Computed values

[r²SCAN] MoZn3N4 [#31]: strongest infrared line = 665 cm-1, strongest infrared line's intensity = 2316 km/mol, total infrared intensity = 8992 km/mol, highest polar longitudinal frequency = 849 cm-1
[r2SCAN+U and HSE06] CoLa2GeO6 [#14]: strongest infrared line = 375 cm-1, strongest infrared line's intensity = 1370 km/mol, total infrared intensity = 8595 km/mol, highest polar longitudinal frequency = 667 cm-1
[r²SCAN] WInYO6 [#102]: strongest infrared line = 329 cm-1, strongest infrared line's intensity = 3031 km/mol, total infrared intensity = 12119 km/mol, highest polar longitudinal frequency = 834 cm-1
[r2SCAN+U+rVV10 and HSE06] NH6VP2O6 [#36]: strongest infrared line = 1033 cm-1, strongest infrared line's intensity = 1528 km/mol, total infrared intensity = 12433 km/mol, highest polar longitudinal frequency = 3537 cm-1